Simulation summary

Formula, Symmetry, Method, Remark, Result
CeSi2 (cerium disilicide), "P6/mmm, #191", BEEF-vdW, -, net magnetic moment per formula unit 0.00 μB
PdTa2O7, "Cmmm, #65", r2SCAN+rVV10, -, net moment per formula unit 0.00 μB
Mn3Ir2PdNi6, Pmm2, GAM, another spin order may be lower, magnetic moment 13.44 μB/formula unit
K5Na5Tl2O8, "Pmc21, #26", r2SCAN, -, total magnetic moment 0.00 μB/formula unit
Fe8Co16Sn7Si, Fm-3m, r2SCAN, -, magnetic moment 48.0 μB per formula unit
ThHg2, "P63/mmc, #194", r2SCAN, -, total spin moment 0.00 μB/formula unit
Mg3HgSe4, "P-43m, #215", r2SCAN+rVV10, -, net moment 0.00 μB/formula unit
BaGdO2, C2/m, BEEF-vdW, another spin order may be lower, net moment per formula unit 6.81 μB
cubic SRO, "Pm-3m, #221", r2SCAN, -, total spin moment per formula unit 2.06 μB
MnNbGaC, "P-6m2, #187", HSEsol, another spin order may be lower, magnetic moment 3.13 μB per formula unit
RbCu4S3, P4/mmm, r2SCAN, -, net moment per formula unit 0.00 μB
LaSbSe, P4/nmm, r2SCAN, -, net moment 0.00 μB per formula unit
WVSe4, Cmmm, LDA, another spin order may be lower, net moment per formula unit 0.53 μB
Heusler VCo2Si, -, PBE, -, magnetic moment 2.91 μB/formula unit
Ga2OSe2, "P-3m1, #164", r2SCAN+rVV10, -, total magnetic moment 0.00 μB per formula unit
LiFeSe2, "R-3m, #166", r2SCAN, another spin order may be lower, net magnetic moment per formula unit 4.64 μB
Fe2RuGaC, "P4/mmm, #123", r2SCAN, -, magnetic moment per formula unit 0.00 μB
TiCu3P2, "P-3m1, #164", r2SCAN+rVV10, -, total magnetic moment 0.00 μB/formula unit
SrReF6, R-3m, TM, another spin order may be lower, net moment 3.00 μB per formula unit
AgZnF5, "C2/c, #15", r2SCAN, -, magnetic moment 0.00 μB/formula unit
zinc-blende MnSe, F-43m, r2SCAN, -, total spin moment 0.00 μB per formula unit
Li2Ca3Zn2P4, "C2/m, #12", r2SCAN+rVV10, -, total spin moment per formula unit 0.00 μB
Na2Ag4Se2S, "P-6m2, #187", r2SCAN, -, magnetic moment 0.00 μB/formula unit
KNb2ReSe6, "P-6, #174", r2SCAN+rVV10, -, net magnetic moment 0.00 μB per formula unit